Calculated properties

LiSbF6 (R-3)
functional: the RPA on formation and cohesion (on r²SCAN's orbitals)
compound formation energy from RPA total energies: -2.63 eV/atom
RPA atomization energy per atom: 3.70 eV/atom

V3WIr4 (Cmmm)
functional: the RPA on formation and cohesion (on r²SCAN's orbitals)
compound formation energy from RPA total energies: -0.466 eV/atom